Calculated properties

Calculations on n-type carriers in As4CdGa4Se in R3m with r2SCAN+SOC yield a largest ratio of power factor to scattering time at room temperature with a thermopower of at least 100 μV/K in magnitude of 0.85 ×10¹⁰ W/(m K² s) and a largest ratio of power factor to scattering time at 600 K with a thermopower of at least 100 μV/K in magnitude of 2.4 ×10¹⁰ W/(m K² s).
With DD-RSH-CAM, we obtain for hydrogen at an interstitial site in delafossite silver indium oxide in R-3m a trap level E_t − E_v (+1/0) of 2.30 eV and a trap depth E_c − E_t (+1/0) of 0.06 eV.
Calculations on Co2F8MgSr in P2/m with r2SCAN+U yield a Co 3d PDOS per atom integrated over occupied states of 7.1, a VBM-referenced center of mass of the occupied Co 3d partial DOS of -2.16 eV, a F 2p PDOS per atom integrated over occupied states of 5.8 and a VBM-referenced center of mass of the occupied F 2p partial DOS of -3.58 eV.
With r2SCAN, we obtain for FeN2NiSr2 in P42/mnm a total magnetic moment per atom of 0.0 μ_B/atom.
Calculations on PtCu2Al in I-4m2 with HSE06 yield a heat of formation of -0.6 eV per atom.
With r2SCAN, we obtain for Hf4InZn3 in Pmmm a hyperbolic bandwidth of 0.00 eV and an average interband contribution to Im(ε) in the 800–2500 nm range of 36.
With r2SCAN, we obtain for MnNi2 in I41/amd a shear modulus of 85.1 GPa, a Young's modulus E of 220 GPa, a Poisson's ratio σ of 0.29, a density of 8.29 g/cm^3, a bulk modulus (K) of 174 GPa and a Ranganathan–Ostoja-Starzewski anisotropy index of 1.5.
With r2SCAN, we obtain for GeLa8Zn2 in C2/m a C44 of 20.7 GPa, a C55 of 6.4 GPa, a C66 of 14.5 GPa, a C15 of -3.9 GPa, a C25 of -3.8 GPa and a C35 of 1.4 GPa.
With r2SCAN, we obtain for ScTi3Rh12 in P4/mmm a real part of the dielectric constant at a wavelength of 633 nm of -6.7 and an imaginary part of the dielectric function at 633 nm of 38.
Calculations on CsSrPdF6 in Imma with r2SCAN yield a distance to the convex hull of 41 meV/atom, a cohesive energy per atom of 4.11 eV per atom and a density of 4.44 g/cm^3.
With r2SCAN, we obtain for Ga4PdRu3 in Pmmm a shear modulus of 98.0 GPa, a Young's modulus E of 254 GPa, a Poisson's ratio σ of 0.30, a density of 10.5 g/cm^3, a bulk modulus (K) of 209 GPa and a Ranganathan–Ostoja-Starzewski anisotropy index of 0.03.
With r2SCAN, we obtain for a neutral missing platinum atom in Co2NiPt in P4/mmm (32 atoms/cell) a DOS within ~0.4 eV of E_F of 0.858 states/eV per atom, a spin polarization ratio near the Fermi energy of -67.64 %, a net spin magnetic moment per cell of 40.7 μ_B and a largest atomic spin magnetic moment of 2.131 μ_B.